Computed values

AlAgGe₂O₆ in #15 by r2SCAN with HSE06 band edges (remark: only lower bounds) → n-type Fermi-level limit below the conduction band edge 1.51 eV